Q: What does DFT (r2SCAN) give for TaSn2S4Se2 in P1?
A: The density of states within about 0.4 eV of the Fermi level is 0.217 states/eV per atom.

Q: What does PET-OMat-S (machine-learned potential) give for Al1 Cu3 Ga1 Hf2 Ni1 in No. 156?
A: The volume is 15.0 Å³/atom.

Task: estimate the r2SCAN with HSE06 band edges result for Mg_Sc in orthorhombic LaScO3 in No. 62.
Answer: transition level above valence band (0/-1) 0.56 eV and transition level below conduction band (0/-1) 5.29 eV

Q: What does DFT (r2SCAN) give for Ca1 Ir1 Sn2 in No. 63?
A: The rms displacement at 298 K (Sn, a) is 0.078 Å, the rms displacement at 298 K (Sn, b) is 0.089 Å and the rms displacement at 298 K (Sn, c) is 0.075 Å.

Q: What does DFT (r2SCAN) give for Al12 Ca1 Ir6 in No. 166 (remark: metallic, and in good metals electrons carry most of the heat)?
A: The bulk over shear modulus is 2.35, the longitudinal sound speed is 5.03 km/s, the transverse sound speed is 2.62 km/s, the mean sound speed is 2.94 km/s, the Debye temperature is 341 K and the minimum lattice thermal conductivity is 0.87 W/(m K).

Task: estimate the r2SCAN+SOC result for conduction electrons in In2 S2 Se1 in No. 164 (remark: The undoped crystal's own electrons and holes change the coefficient by 10 μV/K or more up to 10¹⁸ per cm³ at 600 K and up to 10¹⁹ at 900 K, and the second set's often at heavier doping and lower temperature too. Those values hang on the gap, and on giving electrons and holes the same relaxation time. r2SCAN usually makes a gap too narrow. HSE06 gives these bands a gap of 1.02 eV).
Answer: Seebeck coefficient at 300 K (doping 1e+18 per cm³) -430 μV/K, Seebeck coefficient at 300 K (doping 1e+19 per cm³) -237 μV/K, Seebeck coefficient at 300 K (doping 1e+20 per cm³) -83 μV/K and Seebeck coefficient at 300 K (doping 1e+21 per cm³) -23 μV/K

Task: estimate the DFT (r2SCAN) result for B4 Mo1 Ta2 Ti3 in No. 38.
Answer: colour CIELAB (L*) 78, colour CIELAB (a*) -1, colour CIELAB (b*) 4 and colour CIELAB (C*) 4

Q: What does DFT (r2SCAN) give for F2 Sr2 Te1 in No. 164?
A: The volume is 24.5 Å³/atom.

Q: What does r2SCAN+rVV10 give for SbTe in P-3m1?
A: The states at the Fermi level is 0.018 per eV per atom.

Q: What does r2SCAN+rVV10 give for I5 K1 Tl4 in No. 71?
A: The electron effective mass is 0.48 m_e.

Q: What does hybrid DFT (HSE06) give for the V_W-H_i complex in tungstenite (WS2) in No. 194?
A: The binding energy (positive if they attract) (Fermi level at the valence band's top) is 1.52 eV, the binding energy (positive if they attract) (Fermi level at mid-gap) is 2.18 eV and the binding energy (positive if they attract) (between neutral defects) is 2.54 eV.

Task: estimate the r2SCAN+D3(BJ)-ATM result for Si1 Ta1 in No. 187.
Answer: density of states within about 0.2 eV of the Fermi level 0.375 states/eV per atom, mean Fermi velocity 7.030 10⁵ m/s, Drude plasma energy (mean over directions) 6.040 eV, Drude plasma energy (in the basal plane) 6.240 eV, Drude plasma energy (along c) 5.619 eV and resistivity times mean free path, ρλ (mean over directions) 11.14 10⁻¹⁶ Ω m²

Task: estimate the r2SCAN+rVV10 result for As2 Ba3 Na3 P1 in No. 189.
Answer: formation energy -1.05 eV/atom

Q: What does hybrid DFT (HSE06) give for a F1 H1 Mg1 O1(101) slab in No. 62 (H termination above F, from the bulk band edges)?
A: The surface ionization energy is 7.80 eV.

Q: What does r2SCAN+rVV10 give for Al2 Se4 Te1 in No. 87 (at 300 K)?
A: The lattice thermal conductivity (a) is 4.1 W/(m K), the lattice thermal conductivity (b) is 4.1 W/(m K) and the lattice thermal conductivity (c) is 6.5 W/(m K).

Task: estimate the DFT (r2SCAN) result for Co5 Fe1 in No. 189.
Answer: field gradient Vzz (Fe) 0.45 ×10²¹ V/m² and field gradient's asymmetry (Fe) 0.00

Q: What does hybrid DFT (HSE06) give for SrZrPd2 in P4/mmm?
A: The density of states within about 0.2 eV of the Fermi level is 0.555 states/eV per atom.

Task: estimate the r2SCAN+rVV10 with HSE06 band edges result for Pd_i in In1 P1 (in the growth that favours it most) (remark: further charges may be stable).
Answer: formation energy with Fermi level at valence band top (charge +3) 2.25 eV, formation energy with Fermi level at valence band top (charge +2) 1.78 eV, formation energy with Fermi level at valence band top (charge +1) 1.35 eV and formation energy with Fermi level at valence band top (charge 0) 1.63 eV

Q: What does DFT (r2SCAN) give for Al2 Cu1 Pd6 in No. 69?
A: The elastic constant (C11) is 244 GPa, the elastic constant (C12) is 154 GPa, the elastic constant (C13) is 119 GPa, the elastic constant (C22) is 210 GPa, the elastic constant (C23) is 154 GPa and the elastic constant (C33) is 244 GPa.

Q: What does DFT (r2SCAN) give for Ca1 Cu2 Ga1 in No. 194?
A: The states at the Fermi level per eV per atom of its element (Ca 3d) is 0.28, the states at the Fermi level per eV per atom of its element (Cu 3d) is 0.097, the states at the Fermi level per eV per atom of its element (Ga 4s) is 0.035 and the states at the Fermi level per eV per atom of its element (Ga 4p) is 0.61.

Q: What does SOGGA11 give for O12 Sc6 Te1 in No. 148 (remark: doubtful: it includes the strain energy of another functional's geometry)?
A: The formation energy is -2.63 eV/atom.

Q: What does r2SCAN-L give for Au1 I1 S1 in No. 2?
A: The theoretical band gap is 0.39 eV.

Task: estimate the r2SCAN+U shifted to the HSE06 gap result for Ca1 La1 Mn1 O6 Ti1 in No. 7.
Answer: refractive index at 589 nm (at 53° from c) 2.30, refractive index at 589 nm (at 37° from b) 2.39 and refractive index at 589 nm (at 40° from a) 2.41

Task: estimate the r2SCAN with HSE06 band edges result for a vanadium-on-zinc substitution in Cu2 S2 Si1 Te2 Zn1 in No. 5.
Answer: emission width at 300 K (electron capture at charge +1) 0.31 eV

Q: What does DFT (r2SCAN) give for As2 Mn1 Pd7 Sb2 in No. 139?
A: The electrons per atom (filled shells, Mn 3d) is 5.4, the band centre from the Fermi level (filled shells, Mn 3d) is -2.97 eV, the electrons per atom (filled shells, Pd 4d) is 9.3, the band centre from the Fermi level (filled shells, Pd 4d) is -3.28 eV, the electrons per atom (filled shells, Sb 5s) is 1.7 and the band centre from the Fermi level (filled shells, Sb 5s) is -9.24 eV.

Q: What does DFT (r2SCAN) give for Ge substituting for Pb in pyrite-type PbO2 in Pa-3 (12.5% Ge)?
A: The lattice constant a is 5.286 Å, the mean distance from the doped site to its 6 nearest neighbours is 1.960 Å and the change in volume per atom is -4.461 %.

Task: estimate the hybrid DFT (HSE06) result for P on Si's site next to a vacancy of Si in HfSiO4 in I41/amd (remark: P_Si–v_Si(-3) may not be converged; P_Si–v_Si can rearrange into a lower defect; v_Si(-4) may not be converged; v_Si can rearrange into a lower defect).
Answer: binding energy (positive if they attract) (Fermi level at mid-gap) 0.94 eV

Task: estimate the r2SCAN+rVV10 result for As1 Te2 Ti2 in No. 166.
Answer: bulk modulus 44 GPa

Task: estimate the MACE-MPA-0 (machine-learned potential) result for Co2 Ni3 Pd2 in No. 8 (remark: without LO-TO splitting).
Answer: highest zone-center phonon 228 cm-1

Q: What does r2SCAN+rVV10 give for Cs1 Hg1 La1 S3 in No. 63?
A: The band centre from the valence band top (filled shells, Hg 5d) is -6.20 eV, the electrons per atom (filled shells, S 3p) is 4.9 and the band centre from the valence band top (filled shells, S 3p) is -1.29 eV.

Q: What does r2SCAN+rVV10 give for B2S3 in R-3c?
A: The exfoliation energy is 16.7 meV/Å², the exfoliation energy is 86 meV/atom, the layer ionisation energy is 6.60 eV, the layer electron affinity is 4.44 eV and the layer thickness between outermost nuclei is 0 Å.

Q: What does DFT (LDA) give for B4 Nb1 Ti1 in No. 47?
A: The formation energy is -0.98 eV/atom.